DFT results

YBO$_2$Se (Cmc2$_1$), $\mathrm{Zr_{Y}}$ defect by HSE06 → (1+/0) level relative to the valence band maximum 2.15 eV, donor ionization energy (1+/0) 1.13 eV, acceptor ionization energy (0/1-) 3.06 eV, (0/1-) level's depth below the conduction band minimum 0.22 eV
HfSiO4 (I41/amd), N on O's site next to Y on Hf's site by r2SCAN → acceptor ionization energy (0/1-) 1.23 eV, (1-/2-) level relative to the valence band maximum 2.30 eV
LiMg$_4$Os$_2$H$_{13}$ (P6$_3$/mmc), $\mathrm{Vac_{H}}$ defect, 2b (0, 0, 0.25) by HSE06 (remark: further charges may be stable) → (1+/0) level relative to the valence band maximum 3.15 eV, donor ionization energy (1+/0) 1.44 eV, acceptor ionization energy (0/1-) 3.35 eV, (0/1-) level's depth below the conduction band minimum 1.24 eV
glassy Si$_{40}$N$_{40}$O$_{20}$, $\mathrm{Pt_{Si}}$ defect, averaged over sites by r2SCAN (remark: the same calculation in HSE06 failed its lab check in oxides; a learned potential made the glass) → (1+/0) level relative to the valence band maximum 0.07 eV, acceptor ionization energy (0/1-) 1.13 eV, (1-/2-) level relative to the valence band maximum 2.00 eV
SrLaAgSe$_2$S (Cmcm), $\mathrm{Vac_{Sr}}$ defect by HSE06 → (1-/2-) level relative to the valence band maximum 0.46 eV, (1-/2-) level's depth below the conduction band minimum 1.85 eV
BaAsSe$_3$ (P2$_1$/c), $\mathrm{I_{Se}}$ defect, crystallographic site 4e, x/a = 0.36, y/b = 0.5, z/c = 0.27 by DD-RSH-CAM → (1+/0) level relative to the valence band maximum 1.64 eV, donor ionization energy (1+/0) 1.22 eV, acceptor ionization energy (0/1-) 1.68 eV, (0/1-) level's depth below the conduction band minimum 1.18 eV
zircon scandium vanadate, interstitial vanadium by r2SCAN with HSE06 band edges (remark: further charges may be stable) → (5+/4+) level relative to the valence band maximum 1.40 eV, (5+/4+) level's depth below the conduction band minimum 2.76 eV, (4+/3+) level relative to the valence band maximum 1.47 eV, (4+/3+) level's depth below the conduction band minimum 2.69 eV, (3+/2+) level relative to the valence band maximum 2.31 eV, (3+/2+) level's depth below the conduction band minimum 1.85 eV
AgP$_{15}$ (P$\bar{1}$), $\mathrm{C_{P}}$ defect, site multiplicity 2, Wyckoff letter i, coordinates 0.12, 0.65, 0.64 by r2SCAN+rVV10 with HSE06 band edges → acceptor ionization energy (0/1-) 0.60 eV, (0/1-) level's depth below the conduction band minimum 1.04 eV